Simulation summary

r2SCAN+rVV10 run on monoclinic Rh2SbTe6 [P21, #4] finished: unit cell volume = 1855 Å³, number of formula units Z = 8
DFT (r2SCAN) run on tetragonal CsCuF5 [P4/mmm, #123] finished: unit cell volume (Z = 1) = 127.0 Å³
BLYP+D3 run on monoclinic BaSI [C2/m, #12] finished: unit cell volume (Z = 4) = 446.2 Å³
DFT (r2SCAN) run on Hf6TlGaN [F-43m] finished: cell volume V (Z = 4) = 678.4 Å³
r2SCAN+rVV10 run on monoclinic Sn2STeSe2 [Cm, #8] finished: conventional cell volume = 408.9 Å³, number of formula units Z = 2, volume per atom = 34.07 Å³
CHGNet 0.3.0 (machine-learned potential) run on wurtzite BP [P63mc] finished: unit cell volume (Z = 2) = 46.78 Å³
SevenNet-l3i5+D3(BJ) (machine-learned potential) run on trigonal CaMg2N2 (calcium magnesium nitride) [P-3m1, #164] finished: cell volume = 64.74 Å³, number of atoms in the cell = 5, volume per atom = 12.95 Å³
DFT-PBEsol run on monoclinic MgZn3TeSe3 [Cm, #8] finished: cell volume V = 396.0 Å³, number of formula units Z = 2
DFT (r2SCAN) run on SrCa(CO3)2 [P21/m] finished: conventional cell volume = 250.8 Å³, number of formula units Z = 2
DFT (LDA) run on triclinic CaBaP2Te3Se3 [P1, #1] (remark: doubtful: it relaxed to a cell whose proportions differ from the given one's by over 8%) finished: volume of the unit cell = 280.7 Å³, number of atoms in the cell = 10
DFT-PBE run on tetragonal CaNiSb [I41md, #109] finished: volume of the conventional unit cell (Z = 12) = 827.6 Å³
r2SCAN+D3(BJ)-ATM run on NbWSiP [Imm2] finished: unit cell volume = 122.5 Å³, number of formula units Z = 2